[r2SCAN] defect chalcopyrite zinc indium telluride: volume of the unit cell = 480.9 Å³, number of atoms in the cell = 14
[PBEsol] Sr2HfTiO6 (Amm2): volume of the unit cell = 259.8 Å³, number of formula units Z = 2
[PBEsol] W3Cr (Pm-3n): volume of the unit cell = 118.7 Å³, number of formula units Z = 2
[optB86b-vdW] B5P2AsBiSb (P1): volume of the unit cell = 148.4 Å³, number of atoms in the cell = 10
[PBEsol] FeTi2S2Se2 (C2/m): volume of the unit cell = 218.2 Å³, number of formula units Z = 2
[r2SCAN] Li6Pt7Al16 (Fm-3m): volume of the unit cell (116 atoms) = 1812 Å³
[PBEsol] Cd2ZnO3 (C2/m): volume of the unit cell = 314.3 Å³, number of atoms in the cell = 24
[r2SCAN] CaRu2P2 (I4/mmm): volume of the unit cell (Z = 2) = 161.8 Å³
[PBEsol] Th2C3 (I-43d): volume of the unit cell = 607.2 Å³, number of formula units Z = 8
[HISS+SOC] CaCd2SSe2 (Imm2): volume of the unit cell (Z = 2) = 351.9 Å³
[LAK] CuPt (P4/mmm): volume of the unit cell = 28.44 Å³, number of formula units Z = 1
[r2SCAN] Ca4Tm9H4O8F15 (P21/m): volume of the unit cell (Z = 2) = 1010 Å³, volume per atom = 12.62 Å³